orthorhombic Zr₂AuZn (space group Pmmm, no. 47) was studied in HSE, where its volume of the conventional unit cell equals 76.17 Å³ and its number of atoms in the cell equals 4.